Computed values

C6H2B2Cl2S4 in P-1, triclinic, at 2 GPa by DFT-LDA (remark: doubtful) => hole effective mass m_h* harmonically averaged over directions 0.873 m_0
Rh2Zr2AsP in P-4m2, tetragonal by DFT (r2SCAN) => hole effective mass m_h* harmonically averaged over directions 0.343 m_0
MgAg2SiO4 in I-4, tetragonal by hybrid DFT (HSE06) (remark: doubtful) => hole effective mass m_h* harmonically averaged over directions 2.155 m_0
SnMgAgNaS4 in I-4, tetragonal by BLYP (remark: doubtful) => hole effective mass m_h* harmonically averaged over directions 1.558 m_0
KNaCdSnS4 in I-4 by SCAN => hole effective mass m_h* harmonically averaged over directions 0.964 m_0
AuSb3O6 in P2/m, monoclinic, at 10 GPa by TASK (remark: doubtful) => hole effective mass m_h* harmonically averaged over directions 2.037 m_0
ordered Hg0.5Zn0.5Se in P-4m2, tetragonal by HLE17 => hole effective mass m_h* harmonically averaged over directions 0.198 m_0
KSnBr3 in R3c by DFT (PBEsol) => hole effective mass m_h* harmonically averaged over directions 0.221 m_0, G_VRH 4.97 GPa, Young's modulus (Voigt–Reuss–Hill average) 13.70 GPa, C11 25.63 GPa, C12 17.12 GPa, C13 16.41 GPa